{"compound": "YTaN2O", "space_group": "Pmc21", "method": "r2SCAN", "volume of the conventional unit cell [Å³]": 126.1, "number of atoms in the cell": 10, "volume per atom [Å³]": 12.61}
{"compound": "PaAuGe", "space_group": "Pnma", "method": "r2SCAN", "volume of the conventional unit cell (12 atoms) [Å³]": 250.8}
{"compound": "BeZn2STe2", "space_group": "P63mc", "method": "PBEsol+D3(BJ)", "volume of the conventional unit cell [Å³]": 266.9, "number of atoms in the cell": 12, "volume per atom [Å³]": 22.24}
{"compound": "Ti3CuO", "space_group": "Cmcm", "method": "r2SCAN", "volume of the conventional unit cell (20 atoms) [Å³]": 259.4}
{"compound": "LiVOsGe", "space_group": "F-43m", "method": "SCAN", "volume of the conventional unit cell [Å³]": 204.7, "number of atoms in the cell": 16}
{"compound": "Ca2HfZrO6", "space_group": "C2/m", "method": "PBEsol", "volume of the conventional unit cell (20 atoms) [Å³]": 247.1, "volume per atom [Å³]": 12.36}
{"compound": "Ni2PdCu3", "space_group": "R-3m", "method": "r2SCAN", "volume of the conventional unit cell (hexagonal axes) [Å³]": 424.1, "number of formula units Z": 6}
{"compound": "Cu5O5N", "space_group": "P-1", "method": "r²SCAN+U+rVV10", "volume of the conventional unit cell [Å³]": 250.4, "number of atoms in the cell": 22}
{"compound": "Ag2I3", "space_group": "R-3c", "method": "GFN1-xTB (tight binding)", "volume of the conventional unit cell (hexagonal axes) [Å³]": 970.4, "number of atoms in the cell": 30}
{"compound": "Cd3In", "space_group": "Immm", "method": "PBEsol", "volume of the conventional unit cell [Å³]": 180.5, "number of formula units Z": 2, "volume per atom [Å³]": 22.56}
{"compound": "Mn7SbO8(AsO4)", "space_group": "Imma", "method": "r²SCAN+U", "volume of the conventional unit cell (Z = 4) [Å³]": 1026, "volume per atom [Å³]": 12.21}
{"compound": "CdTl2Te4", "space_group": "I-4", "method": "PBEsol", "volume of the conventional unit cell [Å³]": 489.6, "number of atoms in the cell": 14}